- GaCoGe (100) surface in #129, 3.9 Å thick film: HSE06 hybrid DFT (remark: doubtful) total magnetic moment per atom 0.47 Bohr magnetons per atom
- PbHfO3 (lead hafnate) in #160, biaxially strained by -2.25% in the (0001) plane, cell otherwise fixed: HSE06 hybrid DFT ⟨d_NN⟩ 2.088 Å, shortest bond length from Pb to its first coordination sphere 2.449 Å, d_max from Pb to its first coordination shell 2.449 Å
- Sb2O3 (antimony trioxide) in #12: r2SCAN meta-GGA r2SCAN band gap without spin-orbit coupling 2.07 eV [measured: Sb2O3 (senarmontite, Fd-3m): band gap 4.2 eV]
- Ag2PdSr6 in #14: r2SCAN meta-GGA maximum ρλ over the transport axes 48.3 ×10⁻¹⁶ Ω m²